Simulation summary

DFT-HSE06 run on Ba2Bi2O5 in P2_1/c, vacant Bi site (VBi) finished: (0/−1) acceptor level above the valence band = 1.22 eV, (0/−1) acceptor level below the conduction band = 1.78 eV, (−1/−3) transition level above the valence band = 1.31 eV, (−1/−3) transition level below the conduction band = 1.69 eV